DFT results

Formula  Symmetry  Functional  Hole mass parallel to the c-axis [m₀]  Hole effective mass along [100] [m₀]  Effective mass of holes in the b direction [m₀]
Cs<sub>3</sub>ScAs<sub>2</sub>  Ibam  r2SCAN+rVV10  0.48  0.50  6.1